compound & space group & functional & result \\
\hline
CsKNa2Te2 & P21/m & MACE-MPA-0 (machine-learned potential) & unit cell volume 458.3 Å³; number of formula units Z 2; volume per atom 38.19 Å³ \\
In₃SbSe₆ & P2₁/m & DFT (PBEsol) & unit cell volume 524.7 Å³; number of formula units Z 2; volume per atom 26.24 Å³ \\
Ag₄Se₇TeY₄ & P3m1 & MACE-MPA-0 (machine-learned potential) & unit cell volume 401.2 Å³; number of formula units Z 1 \\
AsBa₂BiCd & Cmc2₁ & r2SCAN meta-GGA & unit cell volume (Z = 4) 728.1 Å³ \\
MgO & Fm3̄m & DFT (PBEsol) & unit cell volume (Z = 4) 75.04 Å³ \\
PoSY₂ & R3̄m & DFT (PBEsol) & unit cell volume (hexagonal axes, Z = 3) 300.6 Å³ \\
CaInLaSn & Amm2 & r²SCAN+SOC & unit cell volume 253.9 Å³; number of atoms in the cell 8; volume per atom 31.73 Å³ \\
Bi₂Sb₂Se₃Te₃ & Cm & PBE+D3(BJ) & unit cell volume 595.3 Å³; number of formula units Z 2 \\
Bi₃GaTe₆ & R3̄m & r²SCAN+rVV10 & unit cell volume (hexagonal axes) 1993 Å³; number of atoms in the cell 60 \\
FeAl(BO3)2 & C2 & r²SCAN+U & unit cell volume 356.8 Å³; number of formula units Z 4; volume per atom 8.920 Å³ \\
Ba3Cu2O5 & Immm & HSE06 hybrid DFT & unit cell volume 324.2 Å³; number of atoms in the cell 20; volume per atom 16.21 Å³ \\
As₈Au₂La₄Li & P1 & r2SCAN meta-GGA & unit cell volume 354.8 Å³; number of atoms in the cell 15; volume per atom 23.65 Å³ \\
Te2BiAsCl2 & Cm & r²SCAN+D3(BJ) & unit cell volume 726.2 Å³; number of atoms in the cell 24 \\
CuNb₄Ru₅ & C2/m & HSE06 hybrid DFT & unit cell volume 301.7 Å³; number of atoms in the cell 20 \\
Na2Ti5O11 & C2/m & DFT (PBEsol) & unit cell volume 854.6 Å³; number of formula units Z 4 \\
CoO₄Ta & P4̄2₁m & r2SCAN meta-GGA & unit cell volume 122.4 Å³; number of atoms in the cell 12 \\